With r²SCAN, we obtain for a lanthanum-site vacancy paired with aluminum on the lanthanum site in hexagonal La2O3 (remark: Al_La–v_La can rearrange into a lower defect) a metastable (-2/-3) charge transition level above the VBM of 0.54 eV.